First-principles data

r2SCAN+SOC gives Zr₆NbBi (Amm2) a volume of the unit cell (Z = 2) of 362.3 Å³.
mBEEF predicts that Fe2CrCSn (P4/mmm) has a volume of the unit cell of 61.06 Å³, a number of atoms in the cell of 5 and a volume per atom of 12.21 Å³.
LDA gives V₃S₄ (C2/m) a volume of the unit cell (Z = 2) of 200.9 Å³.
MACE-MPA-0 (machine-learned potential) predicts that GaAl₄Sb₅ (I4̄m2) has a volume of the unit cell of 597.5 Å³ and a number of formula units Z of 2.
r2SCAN gives Pr₂IrZn (P2₁/m) a volume of the unit cell (Z = 2) of 198.6 Å³.
r2SCAN+rVV10 gives Bi₂GaAlO₆ (Cm) a volume of the unit cell of 245.0 Å³ and a number of formula units Z of 2.
r2SCAN+rVV10 predicts that RbCrH₃ (P6₃/mmc) has a volume of the unit cell (Z = 2) of 159.1 Å³.
r2SCAN+rVV10 predicts that Fe2Al3S7 (P1) has a volume of the unit cell (Z = 1) of 250.2 Å³.